First-principles data

With DFT-r2SCAN, we obtain for tetragonal samarium nickel phosphide (SmNi2P2) [I4/mmm, #139] a resistivity × MFP, worst axis of 16.5 ×10⁻¹⁶ Ω m².
Calculations on orthorhombic intermetallic LaSc3Pt2 [Pmc2_1, #26] with DFT-r2SCAN yield a resistivity × MFP, worst axis of 46.6 ×10⁻¹⁶ Ω m².
Calculations on monoclinic Sc4GaSe2S [P2/m, #10] with DFT-r2SCAN yield a resistivity × MFP, worst axis of 23.2 ×10⁻¹⁶ Ω m².
With DFT-r2SCAN, we obtain for tetragonal intermetallic Mg5Pd4Au [P4/mmm, #123] a resistivity × MFP, worst axis of 12.4 ×10⁻¹⁶ Ω m².
With r2SCAN+rVV10, we obtain for Sr2CaScSe4 [P2/m] a resistivity × MFP, worst axis of 35.6 ×10⁻¹⁶ Ω m² and a spin polarisation of the current of 3 %.
With DFT-r2SCAN, we obtain for orthorhombic intermetallic Hf3Ti2Zn [Cmmm, #65] a resistivity × MFP, worst axis of 68.1 ×10⁻¹⁶ Ω m².
With DFT-r2SCAN, we obtain for tetragonal intermetallic Ti5Ir4Ga [P4/mmm, #123] a resistivity × MFP, worst axis of 19.8 ×10⁻¹⁶ Ω m² and a spin polarisation of the current of 3 %.
Calculations on tetragonal intermetallic Ba5Ga3 [I4/mcm, #140] with DFT-r2SCAN yield a resistivity × MFP, worst axis of 56.7 ×10⁻¹⁶ Ω m² and a spin polarisation of the current of 31 %.
Calculations on rhombohedral intermetallic SrMg2In4Al [R-3m, #166] with DFT-r2SCAN yield a resistivity × MFP, worst axis of 42.3 ×10⁻¹⁶ Ω m².
With DFT-r2SCAN, we obtain for tetragonal intermetallic SrIn3Al [I4mm, #107] a resistivity × MFP, worst axis of 61.0 ×10⁻¹⁶ Ω m².
With DFT-r2SCAN, we obtain for monoclinic intermetallic CaLa2Ni4Al2 [C2/m, #12] a resistivity × MFP, worst axis of 26.2 ×10⁻¹⁶ Ω m².
With DFT-r2SCAN, we obtain for trigonal intermetallic Hf2Ni4GaAl [P-3m1, #164] a resistivity × MFP, worst axis of 17.5 ×10⁻¹⁶ Ω m².
With DFT-r2SCAN, we obtain for tetragonal yttrium titanium manganese silicide (Y2TiMnSi2) [P-4m2, #115] a resistivity × MFP, worst axis of 67.5 ×10⁻¹⁶ Ω m² and a spin polarisation of the current of -63 %.
With DFT-r2SCAN, we obtain for La2Ni3IrSb4 [P-4m2] a resistivity × MFP, worst axis of 35.1 ×10⁻¹⁶ Ω m².
With DFT-r2SCAN, we obtain for monoclinic intermetallic Cu11Al9 [C2/m, #12] a resistivity × MFP, worst axis of 16.3 ×10⁻¹⁶ Ω m².
Calculations on SrCo2B2 [I4/mmm] with DFT-r2SCAN yield a resistivity × MFP, worst axis of 49.8 ×10⁻¹⁶ Ω m².